DFT results

We ran r2SCAN+rVV10 with HSE06 band edges on substitutional O on the Sb site (O_Sb) in AlSb (F4̄3m, #216) (remark: further charges may be stable) and found that its zero-phonon transition energy for electron capture by the q = +1 defect is 1.13 eV, its relaxation energy E_rel (electron capture, initial charge +1) is 0.25 eV, its mean phonon energy ħω for electron capture at q = +1 is 22 meV, its Huang–Rhys factor S (lower bound, electron capture, q = +1) is 11.7, its classical energy barrier to non-radiative electron capture by the defect in charge state +1 is 0.75 eV and its free-to-bound emission peak (radiative electron capture, initial q = +1) is 0.87 eV.
When substitutional N on the O site (N_O) in As₂O₅ (P2₁2₁2₁, #19) (4a position with (x, y, z) = (0.21, 0.22, 0.25)) is calculated with r2SCAN with HSE06 band edges, the ZPL for capture of a valence-band hole (initial charge state -1) is 2.41 eV, the E_rel (h⁺ capture at q = -1) is 1.06 eV, the mean phonon energy ħω for hole capture at q = -1 is 69 meV, the lower limit on the Huang–Rhys factor for hole capture by a center of charge -1 is 15.3, the classical hole capture barrier (q = -1) is 0.43 eV and the vertical emission energy for radiative hole capture by the -1 state is 1.35 eV.
We ran r2SCAN+rVV10 with HSE06 band edges on a Mo vacancy (V_Mo) in 2H-MoSeS and found that its ZPL for capture of a valence-band hole (initial charge state -2) is 0.93 eV, its E_rel (h⁺ capture at q = -2) is 0.08 eV, its mean phonon energy ħω for hole capture at q = -2 is 21 meV, its lower limit on the Huang–Rhys factor for hole capture by a center of charge -2 is 3.9, its classical hole capture barrier (q = -2) is 2.25 eV and its vertical emission energy for radiative hole capture by the -2 state is 0.85 eV.
When a Be vacancy (V_Be) in ZnBe₃Te₄ (P4̄3m, #215) is calculated with r2SCAN with HSE06 band edges, the zero-phonon transition energy for electron capture by the q = -1 defect is 1.89 eV, the relaxation energy E_rel (electron capture, initial charge -1) is 0.12 eV, the free-to-bound emission peak (radiative electron capture, initial q = -1) is 1.77 eV and the luminescence band width at 300 K for capture of an electron by the defect with charge -1 is 0.18 eV.
When an O vacancy (V_O) in layered perovskite La₂Ti₂O₇ (P2₁, #4) (2a position with (x, y, z) = (0.4, 0.76, 0.06)) is calculated with HSE06 (remark: further charges may be stable), the ZPL for capture of a valence-band hole (initial charge state +1) is 3.67 eV, the E_rel (h⁺ capture at q = +1) is 1.10 eV, the mean phonon energy ħω for hole capture at q = +1 is 68 meV, the lower limit on the Huang–Rhys factor for hole capture by a center of charge +1 is 16.0, the classical hole capture barrier (q = +1) is 1.50 eV and the vertical emission energy for radiative hole capture by the +1 state is 2.57 eV.
When substitutional vanadium on the Mo site in Rb₂MoO₂F₄ (Ama2, #40) is calculated with r2SCAN with HSE06 band edges, the zero-phonon transition energy for electron capture by the q = 0 defect is 2.74 eV, the relaxation energy E_rel (electron capture, initial charge 0) is 1.61 eV, the mean phonon energy ħω for electron capture at q = 0 is 55 meV, the Huang–Rhys factor S (lower bound, electron capture, q = 0) is 29.4, the classical energy barrier to non-radiative electron capture by the defect in charge state 0 is 0.20 eV and the free-to-bound emission peak (radiative electron capture, initial q = 0) is 1.13 eV.
When F on O's site in KBaYSi2O7 (P21/c) (site 4e at 0.26 0.54 0.63) is calculated with r2SCAN with HSE06 band edges, the ZPL for capture of a valence-band hole (initial charge state -1) is 5.03 eV, the E_rel (h⁺ capture at q = -1) is 1.47 eV, the mean phonon energy ħω for hole capture at q = -1 is 72 meV, the lower limit on the Huang–Rhys factor for hole capture by a center of charge -1 is 20.5, the classical hole capture barrier (q = -1) is 2.15 eV and the vertical emission energy for radiative hole capture by the -1 state is 3.56 eV.
When substitutional vanadium on the Tc site in scheelite-type KTcO₄ is calculated with r2SCAN with HSE06 band edges, the zero-phonon transition energy for electron capture by the q = +1 defect is 2.51 eV, the relaxation energy E_rel (electron capture, initial charge +1) is 1.06 eV, the mean phonon energy ħω for electron capture at q = +1 is 85 meV, the Huang–Rhys factor S (lower bound, electron capture, q = +1) is 12.5 and the free-to-bound emission peak (radiative electron capture, initial q = +1) is 1.45 eV.